DFT results

[HSE06+D3(BJ)] Ga3SeS2 in Cm, #8, 2D form, 1 layer (remark: doubtful): surface electron affinity = 3.3 eV
[r2SCAN meta-GGA] C40 TaGe2 in P6422, #181: bulk modulus = 163 GPa
[r2SCAN meta-GGA] Mg3Rh4As in I4/mmm, #139: resistivity times mean free path along worst axis = 24.8 ×10⁻¹⁶ Ω m²
[r2SCAN meta-GGA] Gd3Os2O10 in P-1: mean Bader basin volume (Gd) = 14.3 Å³, mean Bader basin volume (Os) = 9.8 Å³, mean Bader basin volume (O) = 12.1 Å³
[r2SCAN+rVV10 shifted to the HSE06 gap] Tl2InGaBr6 in R-3, #148: refractive index at long wavelengths = 2.22, electronic permittivity = 4.93, refractive index at 589 nm = 2.48, birefringence at long wavelengths = 0.101, birefringence at 589 nm = 0.226, onset of direct absorption at 1 per μm = 2.45 eV
[r2SCAN meta-GGA] HfFe6Ge6 in Immm: computed band gap = 0.0 eV
[r2SCAN meta-GGA] Zr2Fe3Ni in P63/mmc, #194: interband ε2 (3 eV) = 18, interband ε2 (5 eV) = 9.4
[Boltzmann equation in r2SCAN+U, with Ga's mass set to 52] delafossite CuGaO2 in R-3m, temperature: 300, mass of: Ga, mass: 52.0: mean lattice thermal conductivity at 300 K by the Boltzmann equation in r2SCAN+U, with one element's mass changed = 32.10 W/(m K), lattice thermal conductivity in its best direction at 300 K by the Boltzmann equation in r2SCAN+U, with one element's mass changed = 45.52 W/(m K), lattice thermal conductivity in its worst direction at 300 K by the Boltzmann equation in r2SCAN+U, with one element's mass changed = 25.39 W/(m K), ratio of the best direction's lattice thermal conductivity to the worst's at 300 K by the Boltzmann equation in r2SCAN+U, with one element's mass changed = 1.79, mean lattice thermal conductivity with one isotope of each element at 300 K by the Boltzmann equation in r2SCAN+U, with one element's mass changed = 32.66 W/(m K), mean width of the phonons, as a share of their frequency, at 300 K by the Boltzmann equation in r2SCAN+U, with one element's mass changed = 2.06 %
[r2SCAN meta-GGA] Mn3Rh4Ga in I4/mmm, #139: resistivity times mean free path along worst axis = 16.4 ×10⁻¹⁶ Ω m²
[SevenNet-0 (machine-learned potential)] NbWIr2 in Pmmm, #47: volume = 16 Å³/atom
[r2SCAN meta-GGA] Y2Rh3ZnGa4 in P-4m2, #115: states at the Fermi level = 0.56 per eV per atom
[r2SCAN meta-GGA] LaPd4P2 in P42/mnm, #136: electrons per atom (filled shells, La 5d) = 2.1, band centre from the Fermi level (filled shells, La 5d) = -3.18 eV, electrons per atom (filled shells, La 4f) = 0.2, band centre from the Fermi level (filled shells, La 4f) = -2.19 eV, electrons per atom (filled shells, Pd 4d) = 9.2, band centre from the Fermi level (filled shells, Pd 4d) = -3.33 eV
[r2SCAN meta-GGA] LaGa6 in P4/nbm, #125: percent change of axes for 1 percent of volume (a) = 0.40, percent change of axes for 1 percent of volume (c) = 0.20
[r2SCAN meta-GGA] MoCrMn in Imma, #74: resistivity times mean free path along worst axis = 15.1 ×10⁻¹⁶ Ω m², spin polarisation of current = -4 %
[r2SCAN meta-GGA] Mg8In2Ga in C2/m, #12: states at the Fermi level = 0.36 per eV per atom
[r2SCAN meta-GGA] Sc2ZrN2 in R-3m, #166: formation energy = -1.7 eV/atom
[HSE06 hybrid DFT] zinc blende ZnS, interstitial hydrogen atom complexed with a sodium dopant on a zinc site: binding energy (positive if they attract) (Fermi level at the valence band's top) = 0.94 eV, binding energy (positive if they attract) (Fermi level at mid-gap) = 0.94 eV, binding energy (positive if they attract) (Fermi level at the conduction band's bottom) = -0.29 eV, binding energy (positive if they attract) (between neutral defects) = 3.66 eV
[r2SCAN meta-GGA] Bi2TeO6 in Cmce: gap slope with pressure = 30.5 meV/GPa, computed gap slope with log volume = -3.54 eV, computed least direct gap slope with log volume = -3.81 eV, hydrostatic bulk modulus = 116 GPa
[HSE06 with spin-orbit coupling] K3CdB5O10 in P21/c, #14, on the r2SCAN structure: computed band gap = 5.7 eV
[r2SCAN+rVV10] TaNi2Te2S in P21/m, #11: elastic constant (C11) = 36.9 GPa, elastic constant (C12) = 22.8 GPa, elastic constant (C13) = 25.6 GPa, elastic constant (C22) = 129 GPa, elastic constant (C23) = 37.1 GPa, elastic constant (C33) = 107 GPa
[HSE06 hybrid DFT] La3Sc2Ga3O12 garnet: formation energy = -3.1 eV/atom
[r2SCAN meta-GGA] Sc3Pd2Ga9 in Immm, #71: states at the Fermi level per eV per atom of its element (Sc 3d) = 0.53, states at the Fermi level per eV per atom of its element (Pd 4d) = 0.13, states at the Fermi level per eV per atom of its element (Ga 4s) = 0.025, states at the Fermi level per eV per atom of its element (Ga 4p) = 0.090
[r2SCAN+rVV10] Sn4Bi in R-3m, #166: permittivity at 633 nm (ε1) = -34, permittivity at 633 nm (ε2) = 28
[DFT-LDA] VRe in Pm-3m, #221: formation energy = -0.4 eV/atom